| Crystal | Space group | System | Functional | Remark | Trap level Et − Ev (+2/0) [eV] | Trap depth Ec − Et (+2/0) [eV] |
|---|---|---|---|---|---|---|
| MgCdTe2 | P-4m2 | Cd antisite on the Te site (Cd_Te) | HSE06 | further charges may be stable | 1.36 | 1.01 |